First-principles data

| formula | space group | system | experiment | functional | remark | result |
|---|---|---|---|---|---|---|
| Nb2O5 | C2/m | (20-1) surface | - | the study of adsorption in HSE06+D4 (starting from r²SCAN's structures) | - | ΔE_ads(OH) at the HSE06-D4 level 1.80 eV |
| monoclinic PtBaP2 | P2/m | - | - | r²SCAN | - | Ba 5d contribution to N(EF) in states per eV per Ba atom 0.12; Pt 5d contribution to N(EF) in states per eV per Pt atom 0.032; P 3p contribution to N(EF) in states per eV per P atom 0.064 |
| orthorhombic CuSr | Pnma | neutral V_Sr (site 2 of 2), in the strontium-rich limit, using a cell of 32 atoms | - | HSE06 | doubtful: it includes the strain energy of another functional's geometry | defect formation energy 1.62 eV |
| CrHfF6 | I4/mmm | spins ferromagnetic | - | PBEsol+U | - | maximum site-projected spin moment 3.748 μ_B |
| hexagonal SnAl5Ba5 | P-6m2 | - | - | r²SCAN | - | real relative permittivity (n² − k²) at 633 nm 2.3; imaginary dielectric function ε2(633 nm) 19 |
| tetragonal Au2YMg | P4/mmm | - | - | PBEsol | - | bulk elastic modulus 89 GPa |
| monoclinic MoZnO4 | P2/c | - | band gap = 3.22 eV (wolframite) | r²SCAN | - | calculated minimum direct band gap 2.564 eV |
| antifluorite Rh2As | - | As 3d core level, reference: arsenic, in space group 166 | - | r²SCAN | - | binding energy EB (EF = 0) 41.29 eV; BE shift -0.41 eV; initial-state shift -0.30 eV; final-state relaxation component of ΔBE -0.11 eV |
| orthorhombic Cd3Se2Te | Imm2 | (010) face, 19.8 Å thin film | - | vdW-DF-cx | - | surface ionization energy 5.42 eV |
| monoclinic CuLa2S4 | P2_1/m | - | - | r²SCAN | metallic, and in good metals electrons carry most of the heat | B/G 1.86; longitudinal wave velocity 4.91 km/s; S-wave velocity VS 2.75 km/s; mean sound speed 3.06 km/s; Debye characteristic temperature 325 K; minimum lattice thermal conductivity κ_min 0.74 W/mK |
| ZB InP | - | - | formation enthalpy = -88.7 kJ/mol (298 K) | HSE06+D3 | - | formation energy from the elements -0.29 eV per atom |
| monoclinic V2Bi4O11 | P2_1 | - | - | r²SCAN | - | E_hull 58 meV per atom; cohesive energy 4.75 eV per atom; crystallographic density Dx 6.43 g/cc; ΔHf (incl. SOC) -1.722 eV per atom |
| monoclinic CrNi4LiO6 | C2/m | - | - | r²SCAN+U+rVV10 | - | formation energy from the elements -1.61 eV per atom |
| Al2SiSe | I-42d | - | - | r²SCAN + SOC | - | undoped thermopower at 900 K with ∇T along a -262 μV K⁻¹; intrinsic Seebeck coefficient along the c axis at 900 K -194 μV K⁻¹ |
| ScIr7 | Fm-3m | - | - | r²SCAN | - | Sc 3d orbital occupancy per atom 2.0; scandium 3d band centre (filled states only, Fermi level at zero) -3.39 eV; Ir 5d orbital occupancy per atom 7.9; iridium 5d band centre (filled states only, Fermi level at zero) -3.58 eV |
| monoclinic Ba8Zn7RhC8O24F16 | Pm | - | - | r²SCAN | - | modulus of elasticity in shear 34 GPa; Young's modulus (Y) 87 GPa |
| Y3BO6 | Cmc21 | - | - | HSE06 | - | optical dielectric constant 3.58; refractive index n 1.89; birefringence δ 0.031; normal-incidence reflectance below the band gap 0.095; electronic dipole polarizability 13.4 Å³ per formula unit |
| tetragonal BiIn2Se | I4_1/amd | - | - | r²SCAN+rVV10 | - | bulk elastic modulus 56 GPa |
| SrTiSi2O7 | Cmcm | - | - | r²SCAN | - | E_hull 13 meV per atom; cohesive energy 6.46 eV per atom; crystallographic density Dx 3.68 g/cc |
| triclinic CsPdS2O8 | P-1 | - | - | r²SCAN shifted to the HSE06 gap | - | real part of the refractive index for E ∥ a at 589 nm 0.52; real part of the refractive index at 589 nm with the electric field 28° off the b axis 1.60; index of refraction at 589 nm for light polarized 12° from the c-axis 2.54 |
| cubic IrFeNb6 | Pm-3 | - | - | r²SCAN | - | average atomic basin volume of niobium from Bader analysis 15.8 Å^3; average atomic basin volume of iron from Bader analysis 16.6 Å^3; average atomic basin volume of iridium from Bader analysis 23.6 Å^3 |
| orthorhombic ordered CdSe0.75S0.25 | Pmn2_1 | V_Cd, 2a site at x = 0, y = 0.16, z = 0, growth conditions giving the lowest defect formation energy | - | r²SCAN+rVV10 with HSE06 band edges | further charges may be stable | formation energy (charge +4, Fermi level at VBM) 2.21 eV; formation energy (charge +3, Fermi level at VBM) 1.65 eV; formation energy (charge +2, Fermi level at VBM) 1.39 eV; formation energy (charge +1, Fermi level at VBM) 2.53 eV; formation energy (charge 0, Fermi level at VBM) 2.30 eV; formation energy (charge -1, Fermi level at VBM) 2.69 eV |
| siliceous ferrierite (SiO2) | Immm | - | - | r²SCAN shifted to the HSE06 gap | - | direct absorption onset at α = 1 μm⁻¹ 9.19 eV; calculated absorption edge offset above Eg 1.71 eV; direct absorption onset at α = 10 μm⁻¹ 9.50 eV; α_dir(589 nm) 0.00 per μm; photovoltaic efficiency limit of a 0.5 μm film from direct optical transitions 0.0 % |
| tetragonal In8NiLa2 | P4/mmm | - | - | r²SCAN | - | σ_abs/V for a small spherical nanoparticle in water at λ = 400–700 nm 15 μm²/μm³; σ_abs/V for a small spherical nanoparticle in water at λ = 700–1350 nm 4.0 μm²/μm³ |